Computed values

1. P42/mnm MgF2(100) on Pm-3m KZnF3(100): r²SCAN+rVV10 work of separation per unit area 0.757 J/m², shortest nearest-neighbour distance across the interface 1.88 Å, interfacial dipole 1.20 eV
2. Li(100)/ZrPtGe(100): r²SCAN+rVV10 work of separation per unit area 2.46 J/m², shortest nearest-neighbour distance across the interface 2.52 Å, contact potential difference (CPD) -2.03 eV
3. Hf₃Si₂(110)/MgV₂O₆(201): r²SCAN+rVV10 (remark: this method failed a lab check: work of separation) work of separation per unit area 4.86 J/m²
4. VB(111)/RbDyO₂(10-14): r²SCAN+rVV10 (remark: this method failed a lab check: work of separation) work of separation per unit area 1.37 J/m²
5. Ru₂B₃(10-12)/ScAlN₂(010) [wurtzite (10-10)]: r²SCAN+rVV10 (remark: this method failed a lab check: work of separation) work of separation per unit area 2.86 J/m²
6. CsF(100)/Si(110), fit 2: r²SCAN+rVV10 work of separation per unit area 0.299 J/m², shortest nearest-neighbour distance across the interface 1.71 Å, interfacial dipole -1.93 eV
7. SmRh(100)/FePt(001): r²SCAN+rVV10 work of separation per unit area 4.28 J/m², shortest nearest-neighbour distance across the interface 2.37 Å, contact potential difference (CPD) -0.378 eV
8. Ta₂O₅(111)/Sr₂Si(100): r²SCAN+rVV10 work of separation per unit area 1.69 J/m², shortest nearest-neighbour distance across the interface 2.23 Å, interfacial dipole 2.57 eV